Al8Ir2Zn (space group C2/m, #12) by r2SCAN -> average QTAIM charge of Ir -5.25 e, average QTAIM charge of Zn -1.20 e, average QTAIM charge of Al 1.54 e